Simulation summary

- defect chalcopyrite CdAl₂Te₄: HSE06, on the structure from r2SCAN+rVV10 electronic permittivity in HSE06 6.97
- BiHg2BeF7 (space group P1): HSE06, on the structure from r2SCAN electronic permittivity in HSE06 3.01
- TlC₂O₂ (space group C2/m): HSE06, on the structure from r2SCAN electronic permittivity in HSE06 3.08
- NiPtS2 (space group Pmmm): HSE06, on the structure from r2SCAN electronic permittivity in HSE06 10.47
- LiZrPtTl (space group F4̄3m): HSE06, on the structure from r2SCAN+rVV10 electronic permittivity in HSE06 17.01
- wurtzite InAs: HSE06, on the structure from r2SCAN+rVV10 electronic permittivity in HSE06 11.26 [experiment: InAs (F-43m): electronic permittivity = 11.8 (300 K)]
- tetragonal RbCdF₃: HSE06, on the structure from r2SCAN electronic permittivity in HSE06 2.22
- α-NaFeO2-type SrHfN₂ (space group R3̄m): HSE06, on the structure from r2SCAN+rVV10 electronic permittivity in HSE06 7.47